{"formula": "RhIn2", "sg": "P4/mmm, tetragonal", "xc": "DFT-PBEsol", "ρ × λ (directional average) [10⁻¹⁶ Ω m²]": 10.86, "ρλ perpendicular to the c-axis [10⁻¹⁶ Ω m²]": 8.822, "ρλ along the c-axis [10⁻¹⁶ Ω m²]": 20.20, "VRH Poisson's ratio": 0.310, "longitudinal wave speed c_L in a polycrystal [km/s]": 4.437, "polycrystalline shear wave velocity [km/s]": 2.330}
{"formula": "NiCuZnAl", "sg": "P4mm", "xc": "DFT-PBEsol", "ρ × λ (directional average) [10⁻¹⁶ Ω m²]": 7.832, "ρλ perpendicular to the c-axis [10⁻¹⁶ Ω m²]": 7.701, "ρλ along the c-axis [10⁻¹⁶ Ω m²]": 8.108, "VRH Poisson's ratio": 0.342}